{"formula": "V2Nb2C3", "sg": "C2/m", "xc": "r2SCAN", "unit cell volume [Å³]": 159.6, "number of formula units Z": 2, "volume per atom [Å³]": 11.40}
{"formula": "Pt3TeSSe4", "sg": "Cm", "xc": "PET-OMat-S (machine-learned potential)", "remark": "doubtful: it relaxed to a cell whose proportions differ from the given one's by over 8%", "conventional cell volume [Å³]": 401.8, "number of atoms in the cell": 18}
{"formula": "CuAuS", "sg": "Cmcm", "xc": "PET-MAD-S 1.6 (machine-learned potential)", "conventional cell volume [Å³]": 223.3, "number of formula units Z": 4, "volume per atom [Å³]": 18.61}
{"formula": "Ti6TaHfSi8", "sg": "Pmm2", "xc": "r2SCAN", "cell volume V [Å³]": 239.4, "number of atoms in the cell": 16}
{"formula": "silver copper sulfide (AgCuS)", "sg": "Cmcm", "xc": "PET-OMAD-S+D3(BJ) (machine-learned potential)", "remark": "doubtful: it relaxed to a cell whose proportions differ from the given one's by over 8%", "unit cell volume (12 atoms) [Å³]": 193.6}
{"formula": "Rb2LiBi", "sg": "Cmcm", "xc": "BEEF-vdW", "conventional cell volume (Z = 4) [Å³]": 703.1, "volume per atom [Å³]": 43.94}
{"formula": "Ti2CN", "sg": "R-3m", "xc": "PBEsol", "unit cell volume (hexagonal axes) [Å³]": 115.0, "number of atoms in the cell": 12}
{"formula": "ZnMgSc2", "sg": "P4/mmm", "xc": "PBEsol", "unit-cell volume [Å³]": 81.63, "number of formula units Z": 1}